Simulation summary

TiNbSn$_{2}$ (#194) was studied in r2SCAN (remark: the magnetic order is undecided), where its magnetic moment equals 0.00 μB per formula unit. Mn$_{2}$Si (#194) was studied in r2SCAN, where its magnetic moment equals 6.04 μB per formula unit. NaTbTe$_{2}$ (#166) was studied in rMS-RPBEl (remark: another spin order may be lower), where its magnetic moment equals 6.00 μB/formula unit. iron(II,III) oxide (Fe$_{3}$O$_{4}$) (#216) was studied in HSE03 (remark: another spin order may be lower), where its net moment equals 9.00 μB/formula unit. Within HSE06, MgVF$_{5}$ (#15) (remark: other calculations of this phase find no net moment) is found to have a magnetic moment of 2.00 μB per formula unit. LiIr (#187) was studied in r2SCAN, where its total magnetic moment per formula unit equals 0.00 μB. Zr$_{3}$O (#167) was studied in r2SCAN, where its net magnetic moment equals 0.00 μB per formula unit. KTaTeO6 (P41) was studied in HSE06, where its magnetic moment per formula unit equals 0.00 μB. Within PBE, YCdGe (#189) is found to have a net magnetic moment of 0.00 μB per formula unit. CuSnP (#194) was studied in r²SCAN+rVV10, where its total magnetic moment per formula unit equals 0.00 Bohr magnetons. CoNi$_{12}$Ga$_{3}$ (#229) was studied in r2SCAN, where its net moment equals 7.50 μB/formula unit. Within HSE06, gallium phosphate (GaPO$_{4}$) (#33) is found to have a magnetic moment per formula unit of 0.00 μB. dicalcium nitride (Ca$_{2}$N) (#166) was studied in optB86b-vdW, where its magnetic moment equals 0.00 μB/formula unit. Within r²SCAN+rVV10, AuH$_{4}$CoO$_{4}$ (#2) (remark: another spin order may be lower) is found to have a total spin moment of 2.19 μB/formula unit. Within PBEsol, Sr$_{3}$AgSn$_{3}$ (#12) is found to have a total spin moment of 0.00 μB per formula unit. RuWO$_{5}$ (#123) was studied in vdW-DF-C09 (remark: another spin order may be lower), where its magnetic moment equals 1.16 μB per formula unit. Within AM05, potassium hexafluoroosmate(V) (KOsF$_{6}$) (#148) (remark: other calculations of this phase find no net moment) is found to have a total spin moment of 3.00 μB/formula unit. Within HSE12s, FeCoPt$_{4}$Ni$_{2}$ (#139) (remark: doubtful: the cells may be in different spin or electronic states, so their differences needn't come from the stated change; another spin order may be lower) is found to have a magnetic moment per formula unit of 9.18 μB. Ca$_{3}$Ni$_{14}$Si (#65) was studied in r2SCAN (remark: the magnetic order is undecided), where its magnetic moment per formula unit equals 5.05 μB. Ac$_{4}$P$_{3}$S (#65) was studied in r²SCAN+rVV10, where its total spin moment per formula unit equals 0.00 μB. Within r²SCAN+rVV10, LiCe$_{3}$S$_{6}$ (#36) (remark: the magnetic order is undecided) is found to have a total spin moment of 0.00 μB/formula unit. MnCr2S4 (Pm) was studied in r2SCAN, where its total magnetic moment per formula unit equals 8.50 μB. Within r²SCAN+U+rVV10, KHgMnBr$_{5}$ (#15) is found to have a net moment per formula unit of 0.00 μB. LaNi$_{4}$Si (#65) was studied in r2SCAN, where its magnetic moment equals 0.00 μB/formula unit. Li$_{4}$TeO$_{5}$ (#2) was studied in r2SCAN, where its magnetic moment per formula unit equals 0.00 μB. Ba$_{2}$Cu$_{2}$MnO$_{2}$Se$_{2}$ (#139) was studied in MS1 (remark: other calculations of this phase find no net moment), where its net moment equals 4.34 μB/formula unit. CrRuAs (P-62m) was studied in r2SCAN, where its magnetic moment equals 0.00 μB/formula unit. PbFCl-type PrOCl (P4/nmm) was studied in PBE (remark: other calculations of this phase find no net moment), where its total magnetic moment per formula unit equals 2.00 Bohr magnetons. Sc$_{2}$Se (#164) was studied in r2SCAN, where its total spin moment equals 0.00 μB per formula unit. Within r2SCAN, ThCoGa$_{4}$ (#63) is found to have a total spin moment of 0.00 μB/formula unit. Within r2SCAN, Mn2Ru3Sn (P-3m1) is found to have a net magnetic moment of 0.00 μB per formula unit. Within r2SCAN, AuBiAs (#198) is found to have a magnetic moment of 0.00 μB/formula unit.